formula & symmetry & functional & plasma energy in r2SCAN, with any correction for spin-orbit coupling [eV] \\
\hline
PtPdTe3 & R-3m & the bands' velocities (r²SCAN, with PBEsol's spin-orbit correction) & 3.43 \\